Simulation summary

formula; theory; remark; result; measured
Fm-3m BaS(100) on Cmcm MgTi2O5(110); r²SCAN+rVV10; -; "work of separation 0.647 J m-2; shortest nearest-neighbour distance across the interface 2.47 Å; interfacial dipole -0.780 eV"; -
Fd-3m ZnGa2O4(110) on F-43m BeS(110); r²SCAN+rVV10; -; "work of separation 1.42 J m-2; shortest nearest-neighbour distance across the interface 1.53 Å; interfacial dipole -0.423 eV"; -
cubic ZrB12(100)/tetragonal SnO(001) junction; r²SCAN+rVV10; this method failed a lab check: work of separation; work of separation 1.24 J m-2; -
tetragonal WSi2(001)/orthorhombic SrGa2Te4(010) junction; r²SCAN+rVV10; this method failed a lab check: work of separation; work of separation 0.58 J m-2; -
cubic LiCl(100)/orthorhombic Pb3O4(100) junction; r²SCAN+rVV10; -; "work of separation 0.384 J m-2; shortest nearest-neighbour distance across the interface 1.97 Å; interfacial dipole 0.134 eV"; -
Pnma YScO3(001) on P-43m Cu3NbSe4(110); r²SCAN+rVV10; -; "work of separation 0.97 J m-2; shortest nearest-neighbour distance across the interface 1.89 Å; interfacial dipole -0.29 eV"; -
I41/amd NbBO4(110) on Cmcm InVO4(001); r²SCAN+rVV10; -; "work of separation 1.57 J m-2; shortest nearest-neighbour distance across the interface 1.98 Å; interfacial dipole 1.68 eV"; -
orthorhombic BaSiN2(010)/cubic LaN(100) junction; r²SCAN+rVV10; -; "work of separation 0.604 J m-2; shortest nearest-neighbour distance across the interface 2.91 Å"; -
Pm-3n Mo3Si(100) on P63/m Nb3Se4(10-10); r²SCAN+rVV10; -; "work of separation 2.23 J m-2; shortest nearest-neighbour distance across the interface 2.57 Å; contact potential 0.473 eV"; -
hexagonal Ti(0001)/monoclinic ScAl3N4(010) [wurtzite (11-20)] junction; r²SCAN+rVV10; this method failed a lab check: work of separation; work of separation 3.06 J m-2; -
tetragonal ZrAl3(001)/rhombohedral Ni3S2(10-11) junction; r²SCAN+rVV10; -; "work of separation 2.62 J m-2; shortest nearest-neighbour distance across the interface 2.47 Å; contact potential -0.474 eV"; -
Fm-3m BaS(100) on Fmmm Rb2P3(011); r²SCAN+rVV10; -; "work of separation 0.37 J m-2; shortest nearest-neighbour distance across the interface 3.18 Å; interfacial dipole 0.59 eV"; -
tetragonal SnO2(110)/orthorhombic SrY2O4(001) junction; r²SCAN+rVV10; -; "work of separation 1.45 J m-2; shortest nearest-neighbour distance across the interface 1.98 Å; interfacial dipole 1.46 eV"; -
Ni(111) on ZrO2(100) (polar orthorhombic hafnia structure); r²SCAN+rVV10; this method failed a lab check: a work of adhesion's change between two substrates; "work of separation 1.47 J m-2; min(W_sep, 2γ_metal) 1.47 J m-2; Young's contact angle 114 °"; Ni on ZrO2: work of adhesion 0.9 J/m² (liquid metal)
CuAu(101)/ZrSi2(111) interface; r²SCAN+rVV10; this method failed its lab check; "work of separation 2.50 J m-2; min(W_sep, 2γ_metal) 2.50 J m-2; Young's contact angle 39 °"; -
monoclinic Nb6C5(110)/orthorhombic Ag3PSe4(010) junction; r²SCAN+rVV10; this method failed a lab check: work of separation; work of separation 2.26 J m-2; -
Fm-3m ZrO2(110) on Fm-3m KI(110), fit 4; r²SCAN+rVV10; -; "work of separation 0.450 J m-2; shortest nearest-neighbour distance across the interface 2.51 Å; interfacial dipole -0.160 eV"; -
cubic LiCl(100)/tetragonal CuGaS2(101) junction, coincidence cell 2; r²SCAN+rVV10; -; "work of separation 0.206 J m-2; shortest nearest-neighbour distance across the interface 2.44 Å; interfacial dipole -0.847 eV"; -
La(001)/Sr-ended SrHfO3(010) interface; r²SCAN+rVV10; this method failed a lab check: a work of adhesion's change between two substrates; "work of separation 1.31 J m-2; min(W_sep, 2γ_metal) 1.31 J m-2; Young's contact angle 56 °"; -
P63/mcm Ti5Si3(10-10) on I41/amd In2S3(001); r²SCAN+rVV10; this method failed a lab check: work of separation; work of separation 2.84 J m-2; -
rhombohedral MoS2(0001)/cubic Cu3VS4(110) junction; r²SCAN+rVV10; -; "work of separation 0.484 J m-2; shortest nearest-neighbour distance across the interface 2.18 Å; interfacial dipole -0.176 eV"; -
I41/a ZrGeO4(001) on I41/a HfGeO4(001); r²SCAN+rVV10; -; "work of separation 2.83 J m-2; shortest nearest-neighbour distance across the interface 2.25 Å; interfacial dipole -0.180 eV"; -
tetragonal NbP(101)/tetragonal InGaAs2(100) [zincblende (110)] junction; r²SCAN+rVV10; this method failed a lab check: work of separation; work of separation 1.72 J m-2; -
Pd(111)/ZnO(11−20) interface; r²SCAN+rVV10; this method failed a lab check: a work of adhesion's change between two substrates; "work of separation 1.54 J m-2; min(W_sep, 2γ_metal) 1.54 J m-2; Young's contact angle 101 °"; -